compound & space group & system & theory & remark & result & experiment \\
\hline
Y8PtSb3Te4 & R-3m & - & r2SCAN+rVV10 & - & states at the Fermi level per eV per atom of its element (Y 4d) 0.56; states at the Fermi level per eV per atom of its element (Pt 5d) 0.096; states at the Fermi level per eV per atom of its element (Sb 5s) 0.003; states at the Fermi level per eV per atom of its element (Sb 5p) 0.081; states at the Fermi level per eV per atom of its element (Te 5s) 0.003; states at the Fermi level per eV per atom of its element (Te 5p) 0.063 & - \\
TaNi6Cu5 & P2/m, no. 10 & - & r²SCAN & - & states at the Fermi level 0.42 per eV per atom & - \\
Zn4OSe3 & P-43m, no. 215 & temperature: 300, carriers: holes, doping: 19 & r²SCAN & - & mobility of holes at 300 K by AMSET along the second-best axis 24 cm²/(V s); share of polar phonons in the pure crystal's scattering of holes at 300 K 89 %; rate at which polar phonons scatter holes in the pure crystal at 300 K 76.3 per ps; mobility with 10¹⁹ holes per cm³ at 300 K by AMSET 21 cm²/(V s); conductivity with 10¹⁹ holes per cm³ at 300 K by AMSET 34 S/cm; peak power factor with holes at 300 K by AMSET along the best axis 28.2 μW/(cm K²) & - \\
Ba3P4 & Fdd2, no. 43 & - & r2SCAN+rVV10 & without LO-TO splitting & highest zone-center phonon 399 cm-1 & - \\
AgGa5S8 & P-42m, no. 111 & - & r²SCAN & - & r2SCAN gap without the coupling 1.66 eV & - \\
L12 CoPt3 & - & - & r²SCAN & - & spin moment of Co 2.30 μB; spin moment of Pt 0.30 μB & ordered moment 1.64 μB (L1_2 ordered, for Co, bulk, chemically ordered, polarized neutron scattering), ordered moment 0.26 μB (L1_2 ordered, for Pt, bulk, chemically ordered, polarized neutron scattering) \\
CsK2SbS4 & I-42m, no. 121 & - & r2SCAN+rVV10 shifted to the HSE06 gap & - & refractive index at 589 nm (across c) 1.97; refractive index at 589 nm (along c) 1.94 & - \\
TiIrO4 & I41md, no. 109 & (110)-oriented surface, film 9.3 angstroms in thickness & HSE & - & surface ionization energy 7.1 eV & - \\
Mg2Ge3O8 & C2/m, no. 12 & - & Boltzmann equation in r2SCAN & - & share of the lattice thermal conductivity that is tunnelling between modes at 300 K by the Boltzmann equation in r2SCAN 2.52 %; ratio of the best direction's lattice thermal conductivity to the worst's at 300 K by the Boltzmann equation in r2SCAN 1.72; lattice thermal conductivity in r2SCAN at 300 K in the worst direction 14.27 W/(m K); mean width of the phonons, as a share of their frequency, at 300 K by the Boltzmann equation in r2SCAN 1.39 %; mean lattice thermal conductivity at 300 K by the Boltzmann equation in r2SCAN 19.14 W/(m K) & - \\
CaY5 & P-62m, no. 189 & - & r²SCAN & - & magnetic moment 0.0 μB/atom & - \\
PZT 20/80 & Cmm2, no. 35 & H_i center, in the growth limit that most favours this defect & r2SCAN with HSE06 band edges & - & formation energy with Fermi level at valence band top (charge +1) -0.75 eV; formation energy with Fermi level at valence band top (charge -1) 4.75 eV & - \\
NaSr2PuO6 & P21/c, no. 14 & T = 600 K & r²SCAN & - & cubic forces at classical thermal displacements percent of harmonic 19; four phonon percent of heat carrying phonons scattering 18; tunnelling percent of conductivity 31 & - \\